PBEsol gives rhombohedral Sc₂InYN₄ [R3̄m, No. 166] a density of 5.900 g/cm³, a mean distance to the nearest neighbour of 2.284 Å, a lattice constant a of 3.279 Å, a lattice constant c of 31.71 Å and a mean distance from the Y site to its 6 nearest neighbours of 2.373 Å.